Calculations on fcc Cu with GFN1-xTB (tight binding) yield a unit cell volume (4 atoms) of 55.92 Å³.

Calculations on In2GaAl2P5 (space group Cm) with GGA-PBEsol yield a volume of the unit cell of 443.7 Å³ and a number of formula units Z of 2.

With r²SCAN+rVV10, we obtain for K4Hf2(O2)F10 (space group C2/m, #12) a unit cell volume of 632.9 Å³ and a number of atoms in the cell of 36.

Calculations on D024 TiPd3 (space group P63/mmc) with PET-OMat (a learned potential that was trained on PBE), at its own relaxed structure and not DFT's yield a volume of the unit cell of 241.6 Å³ and a number of formula units Z of 4.

With GGA-PBEsol, we obtain for CaHN (space group I4mm) a conventional cell volume (6 atoms) of 68.97 Å³.

With GGA-PBEsol, we obtain for Lu6AlGaO12 (space group R-3, #148) a volume of the unit cell (hexagonal axes) of 747.6 Å³ and a number of formula units Z of 3.

With r²SCAN, we obtain for CsHgTl4 (space group P-6m2) a volume of the conventional unit cell (6 atoms) of 210.6 Å³.

Calculations on TbFeH3 (space group Pm-3m) with GGA-PBE yield a cell volume V of 44.70 Å³ and a number of formula units Z of 1.